{"formula": "amorphous As-Te-Ge (30 at.% Te and 27 at.% Ge, balance As)", "xc": "r²SCAN+rVV10", "remark": "a learned potential made the glass", "electronic dielectric constant": 15.9, "static dielectric constant": 21.8}
{"formula": "amorphous Zr62Ti38 oxide", "xc": "r²SCAN+rVV10", "remark": "a learned potential made the glass", "electronic dielectric constant": 5.11, "static dielectric constant": 26.1}
{"formula": "a-Si0.43C0.36H0.21 (mass density 2.448 g cm⁻³)", "xc": "r²SCAN+rVV10", "remark": "a learned potential made the glass", "electronic dielectric constant": 6.88, "static dielectric constant": 11.3}
{"formula": "amorphous Ge43Si17Se40", "xc": "r²SCAN+rVV10", "remark": "a learned potential made the glass", "electronic dielectric constant": 11.9, "static dielectric constant": 16.8}